DFT results

Crystal  Space group  System  Theory  Energy relative to the unstrained cell [meV/atom]  Mean in-plane stress, positive in tension [GPa]
C15 ZrMo2  Fd-3m  -1.2% biaxial strain in the (001) plane  PET-OMat-S (machine-learned potential)  3.613  -2.662